Computed values

According to r2SCAN, Zn₇Ga₅ [C2/m] has an incompressibility of 71 GPa. At the r2SCAN+U level, Sr₂NiPaO₆ [C2/m] shows a convex hull distance ΔE_hull of 53 meV atom⁻¹, a theoretical density of 6.85 g/cm3 and an E_form (SOC) of -2.961 eV/atom. At the r2SCAN+U level, LiCuMnCl6 [P42nm] shows a hole eff. mass (ab plane) of 3.6 m0 and a hole effective mass along the c axis of 1.4 m0. According to r2SCAN+rVV10 shifted to the HSE06 gap, KSnAs [P6₃mc] has a long-wavelength limit of the optical refractive index n∞ of 3.03, a high-frequency dielectric constant of 9.19, a real refractive index (589 nm) of 3.70, a double refraction at long wavelengths of 0.381, a birefringence at 589 nm of 1.036 and a threshold energy for direct absorption of 1 per micrometer of 1.30 eV.